First-principles data

Calculations on NaCsSe (space group P4/nmm, No. 129) with derived from the RPA on a second structure type (on r²SCAN's orbitals) yield an abs(ΔE_RPA) relative to the half-Heusler phase of 255 meV atom⁻¹.